LaPtBH in P4/nmm
functional: DFT (r2SCAN)
shear modulus: 63 GPa
Young's modulus: 161 GPa

PbZnF$_{6}$ in R$\bar{3}$
functional: r2SCAN+rVV10
shear modulus: 18 GPa
Young's modulus: 45 GPa

Ca2EuWO6 in R3
functional: DFT (r2SCAN)
shear modulus: 56 GPa
Young's modulus: 146 GPa

Ba2FeTaO6 in Fm-3m
functional: r2SCAN+U
shear modulus: 95 GPa
Young's modulus: 239 GPa

TiCu in Pmma
functional: DFT (PBE)
shear modulus: 41 GPa
Young's modulus: 111 GPa
experimental value: TiCu (amorphous): Young's modulus 98.6 GPa (metallic glass)

BiScSe$_{3}$ in C2/m
functional: r2SCAN+rVV10
shear modulus: 10 GPa
Young's modulus: 26 GPa

Y$_{2}$Cu$_{3}$Be$_{14}$ in R3m
functional: DFT (PBE)
shear modulus: 90 GPa
Young's modulus: 213 GPa

RuSe2 in Pa-3
functional: r2SCAN+rVV10
shear modulus: 106 GPa
Young's modulus: 259 GPa